Al2PAs (space group R3m) by DFT (LDA) → conventional cell volume (hexagonal axes) 256.8 Å³, number of formula units Z 3
Cu2Co3Pt (space group Cmmm) by SevenNet-0 (machine-learned potential) → conventional cell volume (12 atoms) 148.5 Å³
HfIr2Si2 (space group I4/mmm) by DFT-HSE06 → conventional cell volume 152.2 Å³, number of formula units Z 2
EuRu4P12 (space group Im-3) by PBE+U → conventional cell volume (34 atoms) 531.1 Å³, volume per atom 15.62 Å³
K2AuInBr6 (space group Fm-3m) by DFT-PBE → conventional cell volume (40 atoms) 1351 Å³, volume per atom 33.77 Å³
Sc2ZrIn (space group Pmmm) by MS-B86bl → conventional cell volume 93.60 Å³, number of atoms in the cell 4
calcium metavanadate (space group C2/m) by PET-OMAD-S (machine-learned potential) → conventional cell volume (Z = 2) 266.7 Å³
PtGe2 (space group Pnnm) by HISS → conventional cell volume 103.5 Å³, number of atoms in the cell 6
tetrabromosilane (space group I-43m) by HSE06+D3 (remark: doubtful: two programs disagree under rev-vdW-DF2) → conventional cell volume 434.5 Å³, number of atoms in the cell 10
CuPt-ordered Ga2PAs by DFT-PBEsol → conventional cell volume (hexagonal axes) 263.7 Å³, number of formula units Z 3
Au4CuGa (space group Cmmm) by DFT-HSE06 (remark: doubtful: it relaxed to a cell whose proportions differ from the given one's by over 8%) → conventional cell volume 194.7 Å³, number of formula units Z 2
ZrIrSn (space group P-62m) by DFT-r2SCAN → conventional cell volume (9 atoms) 173.5 Å³, volume per atom 19.28 Å³
Ca2CrSbO6 (space group C2/m) by DFT-r2SCAN → conventional cell volume (20 atoms) 230.4 Å³, volume per atom 11.52 Å³
HfMoAs (space group P-62m) by DFT-PBEsol → conventional cell volume (Z = 3) 148.1 Å³
AuAg6In2 (space group C2/m) by DFT-r2SCAN → conventional cell volume 328.5 Å³, number of formula units Z 2, volume per atom 18.25 Å³
Sc3TiPd4Sb4 (space group P-43m) by DFT-r2SCAN → conventional cell volume (Z = 1) 251.8 Å³, volume per atom 20.98 Å³
Cd4HgTe5 (space group R3m) by MACE-MPA-0 (machine-learned potential) → conventional cell volume (hexagonal axes) 1106 Å³, number of formula units Z 3
As2O3 (space group C2) by r2SCAN+D3(BJ) → conventional cell volume 167.0 Å³, number of atoms in the cell 10
GaAlNSb (space group R3m) by DFT (LDA) → conventional cell volume (hexagonal axes) 212.8 Å³, number of formula units Z 3
Zn3Cu (space group P63/mmc) by DFT-HSE06 → conventional cell volume (8 atoms) 110.0 Å³, volume per atom 13.75 Å³
Ba3InO (space group Pm-3m) by PET-OMAD-S (machine-learned potential) → conventional cell volume 160.8 Å³, number of atoms in the cell 5, volume per atom 32.16 Å³
6H-CdI2 (space group P3m1) by rVV10 → conventional cell volume (Z = 3) 329.0 Å³
CoGa5(BO3)6 (space group P321) by DFT-r2SCAN → conventional cell volume 506.4 Å³, number of formula units Z 2, volume per atom 8.440 Å³
germanium monoselenide (space group Imm2) by DFT-HSE06 → conventional cell volume (12 atoms) 312.6 Å³, volume per atom 26.05 Å³